hybrid DFT (HSE06) gives K2CrOCl5 (Cm) (remark: another spin order may be lower) a total magnetic moment of 1.00 μB/formula unit.